Simulation summary

With G0W0 from r2SCAN, we obtain for Zr4CN (C2/m) (start: r²SCAN) a τe at 2 eV (G₀W₀) of 4.8 fs, an electron inelastic mean free path λ at 2 eV in the G0W0 approximation of 2.4 nm, a hot-hole lifetime at 2 eV (G0W0) of 2.3 fs, an inelastic scattering length of holes at 2 eV in the G0W0 approximation of 0.6 nm and an electron inelastic mean free path λ at 5 eV in the G0W0 approximation of 0.5 nm.